First-principles data

At the r2SCAN+U level, Y2Cu3O6 in C2/m shows a net magnetic moment of 0.00 μB/formula unit.
According to TASK, Sr3Cu2Fe2O5Se2 in I4/mmm (remark: other calculations of this phase find no net moment) has a net magnetic moment of 9.79 μB/formula unit.
At the HSE06 hybrid DFT level, CrVO4-type FeVO4 (remark: not the ground state) shows a net magnetic moment of 5.00 μB/formula unit.
At the r2SCAN meta-GGA level, ZnTe shows a net magnetic moment of 0.00 μB/formula unit.